Within HSE06, Ti_i in Hf2TiS6 (C2/m, No. 12) (remark: further charges may be stable) is found to have a (+1/0) donor level above the valence band of 1.31 eV and a donor ionization energy (+1/0) of 0.00 eV.
N_S in CuAlGeS4 (I-4, No. 82) was studied in HSE06, where its acceptor ionization energy (0/−1) equals 1.08 eV and its (0/−1) acceptor level below the conduction band equals 1.89 eV.
Within HSE06, S on P's site in SrAgP (P63/mmc) is found to have a (+1/0) donor level above the valence band of 0.89 eV and a donor ionization energy (+1/0) of 0.00 eV.
O_i in BaZnO2 (P3121, No. 152) was studied in r²SCAN with HSE06 band edges, where its acceptor ionization energy (0/−1) equals 1.49 eV, its (0/−1) acceptor level below the conduction band equals 2.45 eV, its (−1/−2) double acceptor level above the valence band equals 1.83 eV and its (−1/−2) double acceptor level below the conduction band equals 2.11 eV.